Calculated properties

MACE-MPA-0 (machine-learned potential) run on RhAgCuAl5 [P3m1, no. 156] finished: unit-cell volume = 125.9 Å³, number of atoms in the cell = 8